First-principles data

NaCl-type LiI; BLYP; conventional cell volume: 235.8 Å³; number of formula units Z: 4
CrCoNi2B4 in Pm; MACE-MPA-0 (machine-learned potential); conventional cell volume: 64.24 Å³; number of formula units Z: 1
lacunar spinel GaV₄Se₈ in F-43m; r2SCAN+rVV10; conventional cell volume (52 atoms): 1045 Å³
Mg₃SSe₂ in I-4m2; DFT-r2SCAN; conventional cell volume (12 atoms): 299.1 Å³